First-principles data

* Y₄AsBiSb₂ [Cmmm]: MACE-MPA-0 (machine-learned potential) unit cell volume 465.9 Å³, number of formula units Z 2
* MnCo₄Ni₃ [P4̄m2]: PBE unit cell volume (8 atoms) 89.04 Å³
* Ta₂WVP₄ [P6̄m2]: SevenNet-l3i5 (machine-learned potential) unit cell volume 122.0 Å³, number of atoms in the cell 8, volume per atom 15.24 Å³
* NiGe₅As₄ [I4̄]: HSE06 unit cell volume 438.8 Å³, number of formula units Z 2, volume per atom 21.94 Å³
* Ca3ReO6 [P21/c]: r2SCAN unit cell volume (20 atoms) 255.4 Å³
* NiTa2O6 [Pnnm]: r2SCAN+U unit cell volume (Z = 2) 205.2 Å³, volume per atom 11.40 Å³
* SrCa2YNi8 [R3m]: r2SCAN unit cell volume (hexagonal axes, 36 atoms) 555.1 Å³
* CrO₃ [Ama2]: PBE+D3(BJ) unit cell volume 233.1 Å³, number of atoms in the cell 16
* rock salt CaO [Fm3̄m]: BLYP unit cell volume 115.5 Å³, number of formula units Z 4
* Os₃Pd₄ [C2/m]: HSE06 unit cell volume 200.2 Å³, number of formula units Z 2
* Ba₂Nb₂O₇ [C2/m]: r2SCAN unit cell volume (22 atoms) 449.0 Å³
* 1T-LiTiS2 [P-3m1]: WC unit cell volume (Z = 1) 61.94 Å³, volume per atom 15.49 Å³
* CsI₄ [P2₁/c]: r2SCAN+rVV10 unit cell volume 912.4 Å³, number of atoms in the cell 20
* Mg₂Cd₃Se₅ [I4̄m2]: CHGNet 0.3.0 (machine-learned potential) unit cell volume 580.0 Å³, number of formula units Z 2
* Cd₄BeZnSe₂Te₄ [P3m1]: PBEsol unit cell volume (Z = 1) 347.5 Å³, volume per atom 28.96 Å³
* K₃LiSb₄O₁₂ [R3]: r2SCAN unit cell volume (hexagonal axes) 918.6 Å³, number of formula units Z 3, volume per atom 15.31 Å³
* SrIrZnSn2 [P4/nmm]: r2SCAN unit cell volume 233.6 Å³, number of formula units Z 2
* ZrTiSi₂ [Pmn2₁]: PBE unit cell volume 130.8 Å³, number of atoms in the cell 8
* rock salt SnTe [Fm3̄m]: PBEsol unit cell volume 248.1 Å³, number of formula units Z 4
* InCl [Cmcm]: PBEsol unit cell volume 220.6 Å³, number of atoms in the cell 8
* W₄GeSi₇ [Imm2]: SevenNet-l3i5 (machine-learned potential) unit cell volume 334.2 Å³, number of formula units Z 2, volume per atom 13.93 Å³
* AgHg₂InSe₄ [Cm]: MACE-MPA-0 (machine-learned potential) unit cell volume 483.9 Å³, number of atoms in the cell 16
* Fe₂CrGa [F4̄3m]: r2SCAN unit cell volume 202.7 Å³, number of formula units Z 4
* Mo₃PtS₄Te₄ [R3m]: PBEsol unit cell volume (hexagonal axes) 777.9 Å³, number of formula units Z 3
* hexagonal-diamond Ge [P6₃/mmc]: Tersoff (force field) unit cell volume (4 atoms) 90.50 Å³
* Se₂O₃F₂ [P1̄]: r2SCAN+rVV10 unit cell volume (Z = 2) 201.6 Å³
* Ni₇Al₂Sn₂ [P6̄m2]: PBEsol unit cell volume (Z = 1) 144.0 Å³, volume per atom 13.09 Å³
* Cd₃PbTe₄ [Amm2]: AM05 unit cell volume 608.2 Å³, number of atoms in the cell 16, volume per atom 38.01 Å³
* TiSi2-type TiGe₂: GAM unit cell volume 365.8 Å³, number of atoms in the cell 24
* Zn2TiMoN4 [Pm]: r2SCAN unit cell volume 170.6 Å³, number of atoms in the cell 16
* Sr₃Ni₂O₅F₂ [I4/mmm]: r2SCAN unit cell volume (Z = 2) 304.6 Å³
* SrCuAs [P6₃/mmc]: optB88-vdW unit cell volume 137.8 Å³, number of formula units Z 2, volume per atom 22.97 Å³